DFT results

Sc₅S₂ (C2/c), (201̄) face by r2SCAN+rVV10 -> vacuum work function 3.28 eV
BaAlH₄I (C2/m) by r²SCAN -> hole mass m_h at 5 degrees from [101] 0.61 m_e, hole eff. mass (b direction) 5.2 m_e, hole mass m_h at 31 degrees from [101̄] 7.1 m_e
LaAuAl (Pnma) by r²SCAN -> bare Drude plasma energy 3.10 eV, minimum unscreened plasma energy over polarizations 2.86 eV, lowest plasmon energy 12.75 eV, solar absorptance of an opaque sample 42 %, daylight transmittance of a 10 nm film 25 %, hyperbolic bandwidth 0.00 eV
CoGe₄ (P3₁21) by r²SCAN -> average volume per atom 16.1 A^3/atom
rhombohedral dibismuth tritelluride (R3̄m), Pb-on-Bi substitution (PbBi), in the growth that favours it most by r2SCAN+rVV10 with HSE06 band edges -> defect formation energy at mid-gap 0.07 eV
ZrCo12B6 (R-3m) by r²SCAN -> J_s 0.60 T, spin polarization ratio at the Fermi level -30 %
Rb₆OSeF₂ (R3̄) by r²SCAN -> total magnetic moment per atom 0.00 μB/atom
La2PtGe (P21/m) by r²SCAN -> elastic stiffness constant C11 96.5 GPa, elastic stiffness constant C12 49.2 GPa, elastic stiffness constant C13 54.4 GPa, elastic stiffness constant C22 111 GPa, elastic stiffness constant C23 68.3 GPa, elastic stiffness constant C33 111 GPa
InSbSe₂ (R3̄m) by r2SCAN+rVV10 -> Fermi-level DOS projected onto In 5s orbitals (per eV per In atom) 0.027, Fermi-level DOS projected onto In 5p orbitals (per eV per In atom) 0.021, Fermi-level DOS projected onto Sb 5s orbitals (per eV per Sb atom) 0.005, Fermi-level DOS projected onto Sb 5p orbitals (per eV per Sb atom) 0.053, Fermi-level DOS projected onto Se 4p orbitals (per eV per Se atom) 0.025
Nb(100) on top of rhombohedral Ga₂O₃(011̄2) by r2SCAN+rVV10 -> d_min (film–substrate) 2.12 Å, interfacial dipole shift -0.532 eV
Ni₂Zn₃ (P4/mmm) by r²SCAN -> formation enthalpy -0.20 eV/atom
Pt12CuIn3 (P4/mmm) by r²SCAN -> imaginary part of the interband dielectric function at 3 eV 13, imaginary part of the interband dielectric function at 5 eV 5.8
CaSb2F8 (C2/m) by r2SCAN+rVV10 shifted to the HSE06 gap -> refractive index at 589 nm at 16° to the c axis 1.60, refractive index along the b axis at 589 nm 1.67, index of refraction at 589 nm along a principal axis tilted 33° from a 1.68
LiSbTe2 (P-3m1), (0001) surface by r2SCAN+rVV10 -> surface energy per unit area 0.41 J/m²
FeSi-type PtAl by HSE06 -> formation enthalpy -1.23 eV/atom; vs measured: formation enthalpy -47.95 kcal/mol (298 K)
Ti₄Ni₅Ga (P4/mmm) by r²SCAN -> mass per unit volume 7.028 g/cm^3, average distance from each atom to its closest neighbor 2.561 Å, lattice parameter a 2.991 Å, average distance from the Ni site to the atoms in its nearest-neighbour shell 2.667 Å
double perovskite strontium aluminum tantalate by HSE06 -> calculated min. direct gap 5.23 eV, calculated E_g^SOC 5.13 eV
Ba₂AgGa₃Al₄ (P4̄m2) by r²SCAN -> imaginary part of the interband dielectric function at 3 eV 18, imaginary part of the interband dielectric function at 5 eV 5.2
MgY₂HfO₆ (R3), P-on-O substitution (PO) (site 1 of 2), 1 in 24 by PBEsol -> calculated maximum gap around the Fermi energy 2.369 eV, calculated ε(lowest unoccupied) − ε(highest occupied) 0.624 eV
HfSi₂O₆ (C2/c), at 300 K by r²SCAN -> a-axis lattice thermal conductivity 9.4 W m⁻¹ K⁻¹, κ_ph ∥ b 9.6 W m⁻¹ K⁻¹, phonon thermal conductivity parallel to c 13 W m⁻¹ K⁻¹
C₂H₆B₂F₂ (P1̄) by r2SCAN+D4 -> bulk modulus 8 GPa
Zr₆BSb₂ (P6̄2m) by r²SCAN -> DOS at E_F 0.31 per eV per atom
Li₄HoSc₃Se₈ (R3̄m) by r2SCAN shifted to the HSE06 gap -> n(E ⊥ c) at 589 nm 2.92, refractive index for 589 nm light polarised parallel to the c-axis 2.66
PtGe₂/GaN(0001̄) by r²SCAN -> specific interfacial energy 1.45 J/m²
ordered In₀.₇₅Al₀.₂₅N (Cm), (001) face, top layer half a layer of In, then N, from the bulk band edges by HSE06 -> CBM depth below vacuum 3.43 eV
interface of InGaP (In fraction 0.875) with InGaP (In fraction 0.4375) on GaAs(001) by HSE06 + SOC -> E_c(In₀.₄₃₇₅Ga₀.₅₆₂₅P) - E_c(In₀.₈₇₅Ga₀.₁₂₅P) 0.323 eV, E_v(In₀.₈₇₅Ga₀.₁₂₅P) - E_v(In₀.₄₃₇₅Ga₀.₅₆₂₅P) 0.139 eV, calculated bandgap of In₀.₈₇₅Ga₀.₁₂₅P 1.49 eV, calculated bandgap of In₀.₄₃₇₅Ga₀.₅₆₂₅P 1.95 eV
half-Heusler VFeSb, +1.5% uniaxial strain along [001], other dimensions held by PBEsol0 -> calculated direct gap E_g,dir 2.742 eV
Cs₂InTiCl₆ (Immm) by r2SCAN+U+rVV10 -> E_hull 35 meV atom⁻¹, mass per unit volume 3.41 g/cm^3
Rb₂CdSnTe₄ (I4̄2m) by a thermal average over PBEsol's bands (fitted to HSE06's, with spin-orbit coupling) -> n-type conductivity effective mass from HSE06 bands 0.397 m_e
hafnium vanadate (HfV₂O₇) (Pa3̄), Al-on-Hf substitution (Al_Hf) by r2SCAN with HSE06 band edges (remark: further charges may be stable) -> 300 K emission peak width (FWHM) for capture of a CBM electron by the 0 charge state 0.64 eV
Ca₂MgGe₂O₇ (P4̄2₁m) by r²SCAN -> energy separation ΔE to the next valence band 0.00 eV
Pu₂Ru₂CP₂ (C2/m) by r²SCAN -> V_zz(Ru) -1.31 ×10²¹ V/m², EFG asymmetry parameter η at the Ru site 0.38, unsigned quadrupole coupling constant (QCC) of Ru 14.6 MHz, highest zero-field quadrupole resonance frequency of the Ru nuclei 4.25 MHz, V_zz(C) -2.57 ×10²¹ V/m², EFG asymmetry parameter η at the C site 0.05